intermetallic V2Pd9Al (space group P4/mmm, no. 123) | r2SCAN + SOC | anisotropy constant K: -0.12 MJ/m³ | anisotropy energy E_ani: -0.064 meV per magnetic atom
iron arsenide Fe2As3 (space group R-3c, no. 167) | DFT-r2SCAN | antiferromagnetic-to-paramagnetic transition temperature: 588 K | mean-field ordering temperature: 813 K | Curie–Weiss temperature: 207 K | spin-wave bandwidth: 505 meV | speed of the fastest magnons: 58 km/s